DFT results

With r²SCAN, we obtain for YCu2Te3 (C2/m) an E_f of -0.70 eV per atom. Calculations on monoclinic Cr2 Se2 Te2 Ti1 (Cm) (superlattice, 1/1 stacking) with PET-OMat-S (machine-learned potential) yield an E_f of -0.51 eV per atom. With r²SCAN, we obtain for monoclinic Cu4 Li1 O8 (C2/m) an E_f of -0.52 eV per atom. With r²SCAN+rVV10, we obtain for monoclinic As3 Ba1 (C2/m) an E_f of -0.80 eV per atom. Calculations on monoclinic La1 Mg1 N3 Si1 (Cc) with HSE yield an E_f of -1.25 eV per atom. Calculations on trigonal S2 Se4 Te2 Ti1 V3 (P3m1) with r²SCAN+D3(BJ) yield an E_f of -0.80 eV per atom. With AM05, we obtain for cubic Co3 Fe12 Ni1 (Pm-3m) (remark: doubtful: it includes the strain energy of another functional's geometry) an E_f of 0.02 eV per atom. With r²SCAN+rVV10, we obtain for Cu3(TeO3)2Cl2 (C2/m) an E_f of -0.94 eV per atom.